compound; symmetry; method; remark; result
Ta2RhSe6; C2/m, No. 12; r2SCAN+rVV10; -; "unit cell volume 401.8 Å³; number of formula units Z 2"
Ba2Cu(OH)6; P2_1/c, No. 14; r2SCAN+U; -; unit cell volume (30 atoms) 324.6 Å³
In5GaAs4Sb2; Pmm2, No. 25; DFT (PBEsol); -; "cell volume 351.5 Å³; number of formula units Z 1"
wurtzite AlAs; P63mc; revPBE; -; "volume of the unit cell 95.90 Å³; number of atoms in the cell 4"
BeMnO2; Pna21; hybrid DFT (HSE06); -; unit cell volume (Z = 4) 151.7 Å³
VW2; C2/m; hybrid DFT (HSE06); -; "unit-cell volume 178.3 Å³; number of atoms in the cell 12; volume per atom 14.86 Å³"
SrCaHf2O6; P4/mmm, No. 123; DFT (PBE); -; "unit cell volume 139.9 Å³; number of formula units Z 1"
YAl3N4; P3m1, No. 156; PET-OMat-S+D3(BJ) (machine-learned potential); -; cell volume (8 atoms) 96.76 Å³
Li2AuAgCd4; R3m, No. 160; DFT (PBEsol); -; "cell volume V (hexagonal axes) 423.5 Å³; number of formula units Z 3"
IrV3O9; C2/c, No. 15; DFT (r2SCAN); -; "cell volume 799.2 Å³; number of atoms in the cell 52"
Sr2TiGeO6; I4_1/amd, No. 141; DFT (r2SCAN); -; unit-cell volume (160 atoms) 1835 Å³
Mn3Sn; P6_3/mmc, No. 194; HSE06+D3; D3 may have made this false; "conventional cell volume 139.6 Å³; number of formula units Z 2"
RuAl2Si; P6_3/mmc, No. 194; DFT (r2SCAN); -; "cell volume V 117.3 Å³; number of atoms in the cell 8"
Na4LiCe3Se8; R-3m, No. 166; r2SCAN+rVV10; -; "conventional cell volume (hexagonal axes) 1234 Å³; number of formula units Z 3"
CoFBr; P2_1/m, No. 11; r2SCAN+rVV10; -; unit cell volume (Z = 2) 111.0 Å³
Sn2Se3; R-3m; r2SCAN+D3(BJ); -; cell volume V (hexagonal axes, 15 atoms) 389.7 Å³
alpha-PbO2; Pbcn, No. 60; r2SCAN+rVV10; -; unit-cell volume (Z = 4) 162.3 Å³
Sc6Ru5Sn; Immm, No. 71; DFT (r2SCAN); -; volume of the unit cell (Z = 2) 411.6 Å³
MnGe; P213; DFT (r2SCAN); -; "cell volume V 114.9 Å³; number of atoms in the cell 8"
Fe2O(PO4); I4_1/amd, No. 141; r2SCAN+U; -; "unit-cell volume (64 atoms) 720.6 Å³; volume per atom 11.26 Å³"
CdMgSSe; P3m1, No. 156; DFT (PBE); -; volume of the unit cell (4 atoms) 105.4 Å³
BaCd2Sb2; P-3m1, No. 164; DFT (PBEsol); -; "volume of the unit cell (Z = 1) 156.8 Å³; volume per atom 31.37 Å³"
L12-ordered Au3Cu; -; WC; -; "conventional cell volume 63.94 Å³; number of atoms in the cell 4"
NbMoCo8Al2; P3m1; DFT (r2SCAN); doubtful; unit-cell volume (12 atoms) 148.0 Å³
rhombohedral BiAlO3; R3c, No. 161; DFT (r2SCAN); -; "cell volume (hexagonal axes) 333.8 Å³; number of atoms in the cell 30"
CaPbTi2O6; Pmm2; DFT (PBEsol); -; "cell volume V 126.3 Å³; number of formula units Z 1"
Pd5SnP; P4/mmm, No. 123; DFT (r2SCAN); -; "unit cell volume (7 atoms) 109.4 Å³; volume per atom 15.63 Å³"
CdP4; P2_1/c, No. 14; DFT (r2SCAN); -; "conventional cell volume 206.5 Å³; number of formula units Z 2"
Ga4TeS3; Cm, No. 8; rVV10; -; "conventional cell volume 400.7 Å³; number of formula units Z 2; volume per atom 25.04 Å³"
Na2Au2In; P-3m1, No. 164; DFT (r2SCAN); -; "unit cell volume 117.0 Å³; number of atoms in the cell 5"
K5Ni6O12; P1, No. 1; r2SCAN+U; -; unit cell volume (23 atoms) 348.7 Å³
wurtzite InAs; P6_3mc, No. 186; DFT (PBEsol); -; unit-cell volume (Z = 2) 112.9 Å³